DFT results

compound, space group, case, experiment, method, remark, result
Bi3InS6, "R3m, no. 160", -, -, DFT-HSE06, -, computed minimum direct band gap 1.46 eV; computed SOC-corrected band gap 0.82 eV; computed lowest direct bandgap including spin-orbit interaction 0.82 eV
BaCoIn3, Pm-3m, -, -, SOGGA, -, lowest optical phonon frequency at Γ (imaginary shown as negative) 69.23 1/cm
wurtzite GaN, P63mc, C on N's site next to interstitial F, -, DFT-HSE06, C_N–F_i(+1) can rearrange into a lower defect; the host may rearrange around C_N–F_i(+1); C_N–F_i can rearrange into a lower defect, total magnetisation (charge state +1) 1 μB
NbOCl3, P-421m, -, -, DFT-HSE06, -, computed band gap 4.07 eV
tetragonal molybdenum disilicide, -, -, -, DFT-r2SCAN, -, mean Bader atomic volume of molybdenum 14.3 Å3; mean Bader atomic volume of silicon 12.9 Å3
silver thioarsenate, "I-42m, no. 121", -, -, DFT-r2SCAN, -, crystallographic density D_x 4.81 g/cm^3
Ti4ON3, Pm-3m, "neutral Ti vacancy, site 3c at 0 0.5 0.5, Ti-rich", -, DFT-r2SCAN, -, formation enthalpy 1.37 eV
Nb3Al2C, "P4_132, no. 213", -, -, DFT (LDA), -, computed E_LUMO − E_HOMO 0.000 eV
La2Co4SiGe3, "Amm2, no. 38", -, -, DFT-r2SCAN, -, formation enthalpy -0.55 eV per atom
SrTa2V2O11, "Cm, no. 8", -, -, DFT-HSE06, -, computed minimum direct band gap 4.22 eV; computed SOC-corrected band gap 4.15 eV; computed lowest direct bandgap including spin-orbit interaction 4.15 eV
ScIn2CrS6, "R3, no. 146", -, -, DFT-r2SCAN, -, elastic constant C11 145 GPa; elastic constant C12 67.4 GPa; elastic constant C13 59.6 GPa; elastic constant C33 128 GPa; elastic constant C44 41.5 GPa; elastic constant C14 -3.4 GPa
AgFeV2O7, "P-1, no. 2", at T = 300 K, -, r2SCAN+U, -, a-axis lattice thermal conductivity 1.7 W m⁻¹ K⁻¹; b-direction phonon thermal conductivity k_ph 1.7 W m⁻¹ K⁻¹; κ_L along c 1.6 W m⁻¹ K⁻¹
RbNiVS3, "P2_1/m, no. 11", -, -, DFT-r2SCAN, -, density of states at the Fermi energy 0.58 per eV per atom
RuCu2, "Cmcm, no. 63", -, -, MACE-MPA-0 (machine-learned potential), -, formation enthalpy 0.25 eV per atom
CaPdAg, "Imma, no. 74", -, -, DFT-PBEsol, -, mean atomic volume 19.6 A^3/atom
hexagonal WC, P-6m2, +4.5% shear strain between [0001] and [11-20], -, DFT-HSE06, -, lowest optical phonon frequency at Γ (imaginary shown as negative) 547.6 1/cm
Na2SO4, Cmcm, -, "Na2SO4 (thenardite): refractive index 1.477 (single crystal, at 589 nm, optically anisotropic); Na2SO4 (thenardite, Fddd): size of the birefringence 0.015 (single crystal, at 589 nm)", r2SCAN shifted to the HSE06 gap, -, n_∞ 1.52; optical dielectric constant 2.31; RI at 589 nm 1.53; Δn (long-wavelength limit) 0.005; birefringence (λ = 589 nm) 0.005; Abbe no. 85
largely disordered CdTc on amorphous HfO2 with 2 O/nm² between them, -, -, -, r2SCAN with HSE06 band edges, a learned potential made the glass; doubtful, p-type Schottky barrier 3.594 eV
Y2Ni2Ir2P3, I-4m2, -, -, DFT-r2SCAN, -, elastic constant C11 299 GPa; elastic constant C12 128 GPa; elastic constant C13 94.6 GPa; elastic constant C33 318 GPa; elastic constant C44 64.9 GPa; elastic constant C66 113 GPa
TlAgS, "Pnma, no. 62", hole transport, -, r2SCAN + spin-orbit coupling, "The undoped crystal's own electrons and holes change the coefficient by 10 μV/K or more up to 10¹⁸ per cm³ at 600 K and up to 10¹⁹ at 900 K, and the second set's often at heavier doping and lower temperature too. Those values, of which some even have their sign reversed, hang on the gap, and on giving electrons and holes the same relaxation time. r2SCAN usually makes a gap too narrow. HSE06 gives these bands a gap of 0.98 eV", thermoelectric power (TEP) at room temperature with doping of 1e+18 per cubic centimetre 501 μV K⁻¹; thermoelectric power (TEP) at room temperature with doping of 1e+19 per cubic centimetre 305 μV K⁻¹; thermoelectric power (TEP) at room temperature with doping of 1e+20 per cubic centimetre 128 μV K⁻¹; thermoelectric power (TEP) at room temperature with doping of 1e+21 per cubic centimetre 50 μV K⁻¹
Mg2HfPd3, Cmmm, -, -, DFT-r2SCAN, -, electric field gradient V_zz at Mg 0.37 ×10²¹ V/m²; asymmetry parameter η of the Mg EFG tensor 0.71; abs(C_Q) for Mg 1.79 MHz; highest Mg NQR frequency 0.498 MHz; electric field gradient V_zz at Hf -5.47 ×10²¹ V/m²; asymmetry parameter η of the Hf EFG tensor 0.23
NaVO2, "C2/m, no. 12", -, -, r2SCAN+U, -, elastic constant C46 14.3 GPa
Sr2UNiO6, "Fm-3m, no. 225", -, -, LDA+U, -, maximum local spin moment 1.603 μB
LaIrPdGe2, "P4/nmm, no. 129", -, -, DFT-r2SCAN, -, computed SOC-corrected band gap 0.00 eV